| crystal | symmetry | functional | enthalpy of formation [eV per atom] | experiment |
|---|---|---|---|---|
| tetragonal LiSiBO$_4$ | I-4, No. 82 | r²SCAN | -2.77 | - |
| alpha-Si$_3$N$_4$ | - | r²SCAN | -1.28 | formation enthalpy -828.9 kJ/mol, or -1.227 eV/atom (α) |
| BaSr2La3N3O3 | Cm | MACE-MPA-0+D3(BJ) (machine-learned potential) | -2.17 | - |
| monoclinic SrCu(OH)$_4$·H$_2$O | P2/c, No. 13 | r2SCAN+U | -1.42 | - |
| KTP-type KGeO(PO$_4$) | - | r²SCAN | -2.24 | - |
| SrSn(PO4)2 | P-3 | r²SCAN | -2.55 | - |
| Cs2Ti4O9 | C2/m | r2SCAN+rVV10 | -3.15 | - |
| TlPaSiO5 | C2/c | r²SCAN | -2.93 | - |
| NaAu3HfTe4 | P-43m | MS1 | -0.52 | - |
| monoclinic CsZnInBr$_2$Cl$_4$ | C2, No. 5 | PBEsol | -1.33 | - |
| monoclinic CuPuBr$_6$ | C2/m, No. 12 | r2SCAN+U+rVV10 | -1.12 | - |
| Ga5N2PSbAs | Cm | r²SCAN | -0.19 | - |